Simulation summary

When a complex of yttrium at the calcium position and a fluorine self-interstitial (Y_Ca–Fᵢ) in fluorite calcium fluoride is calculated with PBE0 (remark: the host may rearrange around Y_Ca–F_i(-1)), the E_b for Y_Ca× + Fᵢ′ ⇌ (Y_Ca–Fᵢ)′ (energy released on pairing) is 0.38 eV. We ran DFT-HSE06 on a complex of boron at the beryllium position and lithium at the beryllium position (B_Be–Li_Be) in bromellite (beryllium oxide) (remark: some electrons of B_Be–Li_Be(-4) may be the host's own; B_Be–Li_Be(-4) may not be converged) and found that its E_b for B_Be′′′ + Li_Be′ ⇌ (B_Be–Li_Be)′′′′ (energy released on pairing) is -1.41 eV. We ran DFT-r2SCAN on Al on Zr's site next to Si on Hf's site in HfZrO4 (Pc) (an ordered alloy) (remark: the host may rearrange around Al_Zr–Si_Hf(+2); the host may rearrange around Al_Zr(+1)) and found that its E_b for Al_Zr• + Si_Hf• ⇌ (Al_Zr–Si_Hf)•• (energy released on pairing) is 0.73 eV. When a complex of carbon at the oxygen position and germanium at the indium position (C_O–Ge_In) in bixbyite indium(III) oxide (Ia3̄, no. 206) is calculated with DFT-r2SCAN (remark: the host may rearrange around C_O–Ge_In(+5); C_O–Ge_In(+5) may not be converged; the host may rearrange around C_O(+4)), the E_b for C_O•••• + Ge_In• ⇌ (C_O–Ge_In)••••• (energy released on pairing) is -0.65 eV. When a complex of boron at the silicon position and hydrogen at an interstitial site (B_Si–Hᵢ) in hafnium silicate (I4₁/amd, no. 141) is calculated with DFT-HSE06, the E_b for Fermi level at the valence band maximum (energy released on pairing) is 0.04 eV, the E_b for Fermi level in the middle of the gap (energy released on pairing) is 1.25 eV, the E_b for Fermi level at the conduction band minimum (energy released on pairing) is -0.79 eV and the E_b for neutral pair from neutral constituents (energy released on pairing) is 6.19 eV. When a complex of sulfur at the arsenic position and a missing arsenic atom (S_As–v_As) in CuAu-type In₀.₅Ga₀.₅As (ordered alloy phase) is calculated with DFT-HSE06, the E_b for Fermi level at the valence band maximum (energy released on pairing) is -0.06 eV, the E_b for Fermi level in the middle of the gap (energy released on pairing) is -0.06 eV, the E_b for Fermi level at the conduction band minimum (energy released on pairing) is 0.02 eV and the E_b for neutral pair from neutral constituents (energy released on pairing) is 0.02 eV. We ran PBE0 on a complex of nitrogen at the oxygen position and sulfur at the oxygen position (N_O–S_O) in alpha-quartz silica (P3₂21, no. 154) (remark: the host may rearrange around N_O–S_O(+3); N_O–S_O(+3) may not be converged; S_O(+2) may not be converged; the host may rearrange around S_O(+2)) and found that its E_b for N_O• + S_O•• ⇌ (N_O–S_O)••• (energy released on pairing) is 1.73 eV. When Al on Si's site next to B on Si's site in 3C-SiC (F-43m) is calculated with DFT-HSE06, the E_b for Al_Si′ + B_Si× ⇌ (Al_Si–B_Si)′ (energy released on pairing) is 0.14 eV and the E_b for Al_Si′ + B_Si′ ⇌ (Al_Si–B_Si)′′ (energy released on pairing) is -0.48 eV.